| Compound | Space group | Method | Result |
|---|---|---|---|
| Mg8Au3Sn2 | Cmmm | GGA-PBEsol | cell volume 573.6 Å³; number of atoms in the cell 26 |
| Fe2Co2Al7 | C2/m | r2SCAN meta-GGA | conventional cell volume 290.3 Å³; number of atoms in the cell 22 |
| Co3As | Pm-3n | GGA-PBEsol | cell volume V (Z = 2) 90.08 Å³ |
| CoCuBe4 | F-43m | GGA-PBEsol | cell volume V (24 atoms) 201.4 Å³ |
| Ag6ZnGa | P-6m2 | PET-OMAD-S (machine-learned potential) | cell volume (Z = 1) 128.7 Å³ |
| MgZnS2 | P-4m2 | GGA-PBEsol | volume of the conventional unit cell 83.18 Å³; number of formula units Z 1 |
| Li2TeIBr5 | Cm | rVV10 | unit cell volume (18 atoms) 523.3 Å³; volume per atom 29.07 Å³ |
| GaSb4P2As3 | I-4m2 | r2SCAN meta-GGA | unit cell volume (20 atoms) 557.7 Å³ |